NbMo [P4/nmm] | DFT (r2SCAN) | mean Bader charge (Nb): 0.37 e | mean Bader charge (Mo): -0.37 e
C17H15N2O2 [Cc] | r2SCAN+rVV10 | mean Bader charge (C): 0.14 e | mean Bader charge (H): 0.08 e | mean Bader charge (O): -0.85 e | mean Bader charge (N): -0.97 e
La3IrAg [P-1] | DFT (r2SCAN) | mean Bader charge (La): 1.12 e | mean Bader charge (Ir): -2.00 e | mean Bader charge (Ag): -1.37 e
La5RuTe2 [Pbam] | r2SCAN+rVV10 | mean Bader charge (La): 1.02 e | mean Bader charge (Ru): -2.09 e | mean Bader charge (Te): -1.51 e
Pd2PtTe2 [Ibam] | DFT (r2SCAN) | mean Bader charge (Pd): -0.09 e | mean Bader charge (Pt): -0.42 e | mean Bader charge (Te): 0.30 e
KCoRhCl6 [C2] | r2SCAN+U+rVV10 | mean Bader charge (K): 0.88 e | mean Bader charge (Co): 1.27 e | mean Bader charge (Rh): 1.04 e | mean Bader charge (Cl): -0.53 e
Rb2TiSe3 [Cmcm] | r2SCAN+rVV10 | mean Bader charge (Rb): 0.81 e | mean Bader charge (Ti): 1.70 e | mean Bader charge (Se): -1.11 e
Li2PbUO6 [R3] | DFT (r2SCAN) | mean Bader charge (Li): 0.91 e | mean Bader charge (Pb): 2.19 e | mean Bader charge (U): 3.01 e | mean Bader charge (O): -1.17 e
Sc3CoGa3Sn2 [P-62m] | DFT (r2SCAN) | mean Bader charge (Sc): 1.48 e | mean Bader charge (Co): -0.96 e | mean Bader charge (Ga): -0.25 e | mean Bader charge (Sn): -1.36 e
Rb2LiAg3F12 [R-3] | DFT (r2SCAN) | mean Bader charge (Rb): 0.93 e | mean Bader charge (Li): 0.92 e | mean Bader charge (Ag): 1.53 e | mean Bader charge (F): -0.61 e
Mg4Mo3O12 [Pnma] | r2SCAN+U | mean Bader charge (Mg): 1.77 e | mean Bader charge (Mo): 2.66 e | mean Bader charge (O): -1.25 e
Zr9TiIn2 [P4/mmm] | DFT (r2SCAN) | mean Bader charge (Zr): 0.31 e | mean Bader charge (Ti): 0.25 e | mean Bader charge (In): -1.50 e
Ba2LaPdO6 [Fm-3m] | DFT (r2SCAN) | mean Bader charge (Ba): 1.59 e | mean Bader charge (La): 2.05 e | mean Bader charge (Pd): 1.65 e | mean Bader charge (O): -1.15 e
CaRh4In3 [P4/mmm] | DFT (r2SCAN) | mean Bader charge (Ca): 1.28 e | mean Bader charge (Rh): -0.75 e | mean Bader charge (In): 0.57 e
TaPt6In [P4/mmm] | DFT (r2SCAN) | mean Bader charge (Ta): 1.90 e | mean Bader charge (Pt): -0.50 e | mean Bader charge (In): 1.08 e
kurgantaite SrCaB5O9Cl·H2O | DFT (r2SCAN) | mean Bader charge (Sr): 1.70 e | mean Bader charge (Ca): 1.67 e | mean Bader charge (H): 0.62 e | mean Bader charge (B): 2.43 e | mean Bader charge (O): -1.60 e | mean Bader charge (Cl): -0.80 e
Bi2FeInO6 [R3] | r2SCAN+U | mean Bader charge (Bi): 1.93 e | mean Bader charge (Fe): 1.92 e | mean Bader charge (In): 1.94 e | mean Bader charge (O): -1.28 e
Tb5Ni2In4 [Pbam] | DFT (r2SCAN) | mean Bader charge (Tb): 1.33 e | mean Bader charge (Ni): -1.28 e | mean Bader charge (In): -1.02 e
V6IrSn [Pm-3] | DFT (r2SCAN) | mean Bader charge (V): 0.60 e | mean Bader charge (Ir): -2.39 e | mean Bader charge (Sn): -1.23 e
CaMgMnF6 [P-31c] | r2SCAN+U | mean Bader charge (Ca): 1.68 e | mean Bader charge (Mg): 1.79 e | mean Bader charge (Mn): 1.67 e | mean Bader charge (F): -0.86 e
Sr6Pt2Ag [P-31m] | DFT (r2SCAN) | mean Bader charge (Sr): 1.12 e | mean Bader charge (Pt): -2.25 e | mean Bader charge (Ag): -2.23 e
Ca2Bi2O2Se3 [C2/m] | DFT (r2SCAN) | mean Bader charge (Ca): 1.58 e | mean Bader charge (Bi): 1.33 e | mean Bader charge (O): -1.35 e | mean Bader charge (Se): -1.05 e
Nb5Co [Cmmm] | DFT (r2SCAN) | mean Bader charge (Nb): 0.18 e | mean Bader charge (Co): -0.89 e
Ni3IrCu2 [Fddd] | DFT (r2SCAN) | mean Bader charge (Ni): 0.11 e | mean Bader charge (Ir): -0.59 e | mean Bader charge (Cu): 0.12 e
Mg4Ir3Zn [I4/mmm] | DFT (r2SCAN) | mean Bader charge (Mg): 1.61 e | mean Bader charge (Ir): -1.98 e | mean Bader charge (Zn): -0.49 e
ZrSe2 [I4/m] | r2SCAN+rVV10 | mean Bader charge (Zr): 2.04 e | mean Bader charge (Se): -1.02 e
Mg17Al11Sn [Cm] | DFT (r2SCAN) | mean Bader charge (Mg): 1.35 e | mean Bader charge (Al): -1.87 e | mean Bader charge (Sn): -2.44 e
Ba3CeScS6 [R-3c] | r2SCAN+rVV10 | mean Bader charge (Ba): 1.49 e | mean Bader charge (Ce): 1.83 e | mean Bader charge (Sc): 1.85 e | mean Bader charge (S): -1.36 e
Rb4AuO4 [I4/m] | DFT (r2SCAN) | mean Bader charge (Rb): 0.83 e | mean Bader charge (Au): 1.09 e | mean Bader charge (O): -1.10 e
Zr2RhZn [P4/mmm] | DFT (r2SCAN) | mean Bader charge (Zr): 1.38 e | mean Bader charge (Rh): -1.70 e | mean Bader charge (Zn): -1.05 e
ScCu4Ag [F-43m] | DFT (r2SCAN) | mean Bader charge (Sc): 1.61 e | mean Bader charge (Cu): -0.30 e | mean Bader charge (Ag): -0.41 e
LuCmTe3 [Cmcm] | r2SCAN+rVV10 | mean Bader charge (Lu): 1.79 e | mean Bader charge (Cm): 1.65 e | mean Bader charge (Te): -1.15 e